Calculated properties

* monoclinic Cd$_{4}$GeTe$_{6}$ in Cc, No. 9: HSE06+D3 net moment 0.00 μB/formula unit
* tetragonal AsSU in I4/mmm, No. 139: HSE total magnetic moment 2.66 μB per formula unit